We ran HSE06 on Ni3 Pt1 Si3 Ti1 (Cmm2) (remark: doubtful: it includes the strain energy of another functional's geometry) and found that its energy of mixing from Ni4TiSi3 and Pt4TiSi3 in the Cmm2 structure is 47.42 meV/atom.